We ran r2SCAN+U on Li3Ni3TaO7 (space group R3) and found that its bulk modulus is 144 GPa.
When K2MoH7 (space group C2/c) is calculated with r²SCAN, the gap slope with pressure is -26.6 meV/GPa, the calculated gap slope with log volume is 1.03 eV, the calculated least direct gap slope with log volume is -1.15 eV, the log moment slope with log volume is 0.27 and the hydrostatic bulk modulus is 38.9 GPa.
We ran r²SCAN on InB4O7 (space group Pmn21) (at a temperature of 300 K) and found that its lattice thermal conductivity within one 100 nm grain (a) is 3.2 W/(m K), its lattice thermal conductivity within one 100 nm grain (b) is 6.4 W/(m K) and its lattice thermal conductivity within one 100 nm grain (c) is 6.1 W/(m K).
When BaCeTcN4 (space group P21/m) is calculated with r²SCAN, the mean Bader basin volume (Ba) is 26.7 Å³, the mean Bader basin volume (Ce) is 18.6 Å³, the mean Bader basin volume (Tc) is 11.5 Å³ and the mean Bader basin volume (N) is 17.7 Å³.
When Ba3IrIn2 (space group C2/c) is calculated with r²SCAN, the calculated band gap with spin-orbit coupling is 0.00 eV.
We ran r²SCAN on VCu (space group P21/m) and found that its volume is 12.6 Å³/atom.
We ran r²SCAN on Ti4Pd (space group I4/mmm) and found that its volume is 16.5 Å³/atom.
We ran r2SCAN+U on Ni2As2O7 (space group P1) and found that its elastic constant (C11) is 180 GPa, its elastic constant (C12) is 74.2 GPa, its elastic constant (C13) is 95.2 GPa, its elastic constant (C22) is 198 GPa, its elastic constant (C23) is 77.3 GPa and its elastic constant (C33) is 231 GPa.
We ran r²SCAN on V4Cr2Mn3 (space group P-3m1) and found that its mean Bader charge (V) is 0.53 e, its mean Bader charge (Cr) is -0.20 e and its mean Bader charge (Mn) is -0.58 e.
We ran r2SCAN+U on Sr2La6Cu7FeO20 (space group Pm) and found that its nearest neighbours (Cu–O) is 1.88 Å, its nearest neighbours (Fe–O) is 1.94 Å, its nearest neighbours (La–O) is 2.47 Å and its nearest neighbours (Sr–O) is 2.57 Å.
We ran r²SCAN on La4Ga2C (space group I4/mmm) and found that its plasma frequency is 0.82 eV, its rms Fermi velocity is 2.67 ×10⁵ m/s, its resistivity times mean free path is 225 ×10⁻¹⁶ Ω m², its lowest plasma frequency is 0.60 eV, its highest plasma frequency is 1.13 eV and its resistivity times mean free path along best axis is 131 ×10⁻¹⁶ Ω m².
We ran r²SCAN on Cu8Bi (space group P-3) and found that its volume is 14.3 Å³/atom.